* Li2CaMgBr6 (R3): DFT (r2SCAN) low-frequency dielectric constant 9.2